crystal & case & method & lowest optical phonon at the zone centre (negative if imaginary) [cm⁻¹] \\
\hline
L12 Ni$_3$Ge & at 12 GPa & DFT (PBE) & 182.9 \\